crystal; space group; functional; result
GaAu₂CoSc₄; #166; DFT (r2SCAN); cell volume V (hexagonal axes, Z = 3) 437.0 Å³
ZnAlO(PO4); C2/m; DFT (r2SCAN); "cell volume V 365.1 Å³; number of formula units Z 4"